Calculated properties

monoclinic Al2 Cu2 S3 Se1 (#5), vacant Se site
functional: DD-RSH-CAM
ε(2+/0) − E_v: 1.07 eV
E_c − ε(2+/0): 2.54 eV
ε(0/−) − E_v: 2.44 eV
E_c − ε(0/−): 1.16 eV
ε(−/2−) − E_v: 3.11 eV
E_c − ε(−/2−): 0.50 eV

amorphous Hf–Si–O (16.7 at.% Hf, 16.7 at.% Si and 66.7 at.% O), Hf-site Lu, avg. over sites
functional: r2SCAN meta-GGA
remark: the same calculation in HSE06 failed its lab check; a learned potential made the glass
ε(0/−) − E_v: 0.49 eV